Simulation summary

Sc3InO (space group No. 63) was studied in r2SCAN meta-GGA, where its nearest-neighbour bond length d(Sc–O) equals 2.24 Å and its nearest-neighbour bond length d(Sc–In) equals 2.99 Å.